Computed values

According to r2SCAN+rVV10, PuAlBa₂S₅ (space group Cmc2₁) has a nearest neighbours (Al–S) of 2.20 Å, a nearest neighbours (Pu–S) of 2.68 Å and a nearest neighbours (Ba–S) of 3.11 Å. According to r2SCAN+rVV10, the (100) surface of YVO4 (space group I41/amd) has a surface ionization energy of 7.58 eV. According to DFT (PBEsol), the (100) surface of YTi2Co2 (space group I4/mmm) (4.1 Å film) has a density of states within about 0.2 eV of the Fermi level of 1.093 states/eV per atom. At the PET-OMAD-S (machine-learned potential) level, AuGeAs2 (space group C2/m) shows a lowest optical phonon at the zone centre (negative if imaginary) of 57.30 cm⁻¹. According to DFT (LDA), SBr (space group Aea2) (under an applied pressure of 4 GPa) (remark: doubtful: it relaxed to a cell whose proportions differ from the given one's by over 8%) has a lowest optical phonon at the zone centre (negative if imaginary) of 48.43 cm⁻¹. At the DFT (r2SCAN) level, the AgZr₂Mg (100) surface (space group P4mm) (top layer half a layer of ZrAg, then MgZr) shows a surface energy of 1.60 J/m2. According to DFT (r2SCAN), the α-cesium pentaborate (100) surface (top layer O, then O and BO) has a filled surface states above valence top of 0.41 eV and a tensile surface stress averaged over directions of 0.1 N/m. At the hybrid DFT (HSE06) level, Ac₂PmNa₃Te₆ (space group C2/m) (remark: 4f levels left out) shows a calculated least direct gap of 2.22 eV, a calculated band gap with spin-orbit coupling of 1.84 eV and a calculated least direct gap with spin-orbit coupling of 2.01 eV. At the HSE06 + SOC level, In₂CuAsTe₂ (space group I4̄m2) shows a undoped conductivity over relaxation time (600 K) of 0.033 ×10¹⁸ per Ω m s and a undoped conductivity over relaxation time (900 K) of 0.24 ×10¹⁸ per Ω m s. At the DFT (r2SCAN) level, Sc₂YS₃ (space group P3̄m1) shows a bulk modulus of 104 GPa. According to DFT (r2SCAN), Sr5(PO4)3Cl (space group P63/m) (at 300 K) has a median free path (heat carriers) of 17 nm and a median speed (heat carriers) of 2.9 km/s. At the DFT (r2SCAN) level, the (F_O–Ge_Ga) defect complex in beta-gallium oxide shows a binding energy (positive if they attract) (F_O(+1) + Ge_Ga(+1) → F_O–Ge_Ga(+2)) of -0.87 eV. At the r2SCAN+rVV10 with HSE06 band edges level, F4̄3m zinc sulfide (110)/C2/c yttrium orthosilicate (201̄) shows a valence offset (film less substrate) of 1.77 eV and a conduction offset (film less substrate) of -1.39 eV. According to r2SCAN shifted to the HSE06 gap, strontium metavanadate (space group C222) has a refractive index at 589 nm (along a) of 2.12, a refractive index at 589 nm (along b) of 2.01 and a refractive index at 589 nm (along c) of 2.04. According to HSE06 + SOC, holes in Sr₇SnB₆O₁₈ (space group R3̄) (remark: The holes are so heavy that they may hop rather than move in bands, which the calculation assumes) has a Seebeck coefficient at 600 K (doping 1e+18 per cm³) of 838 μV/K, a Seebeck coefficient at 600 K (doping 1e+19 per cm³) of 640 μV/K, a Seebeck coefficient at 600 K (doping 1e+20 per cm³) of 442 μV/K and a Seebeck coefficient at 600 K (doping 1e+21 per cm³) of 244 μV/K. At the GW (G₀W₀@r2SCAN) level, Zn₃Cd₂MgTe₆ (space group P3m1) shows a calculated band gap of 2.06 eV.